{"formula": "Cu2CdHfO4", "sg": "I4mm", "xc": "DFT-r2SCAN", "conventional cell volume (Z = 2) [Å³]": 196.4}
{"formula": "Zr5Sb3S", "sg": "P63/mcm", "xc": "DFT-r2SCAN", "volume of the conventional unit cell [Å³]": 377.6, "number of formula units Z": 2, "volume per atom [Å³]": 20.98}
{"formula": "B2 CoTi", "xc": "SevenNet-0 (machine-learned potential)", "cell volume (Z = 1) [Å³]": 26.43}
{"formula": "orthorhombic V5Au intermetallic", "sg": "Cmmm, orthorhombic", "xc": "DFT-r2SCAN", "conventional cell volume [Å³]": 165.9, "number of formula units Z": 2, "volume per atom [Å³]": 13.83}
{"formula": "K2CuAs", "sg": "Cmcm", "xc": "DFT-HSE06", "cell volume (Z = 4) [Å³]": 454.7, "volume per atom [Å³]": 28.42}
{"formula": "cubic Be4WO7 (beryllium tungsten oxide)", "sg": "F-43m, cubic", "xc": "DFT-r2SCAN", "unit cell volume [Å³]": 437.3, "number of formula units Z": 4, "volume per atom [Å³]": 9.110}
{"formula": "tetragonal Y2FeRh5B2 (yttrium iron rhodium boride)", "sg": "P4/mbm, tetragonal", "xc": "DFT-r2SCAN", "cell volume [Å³]": 282.2, "number of atoms in the cell": 20}
{"formula": "trigonal Ir2Ni intermetallic", "sg": "P-3m1, trigonal", "xc": "DFT (LDA)", "cell volume (3 atoms) [Å³]": 38.24}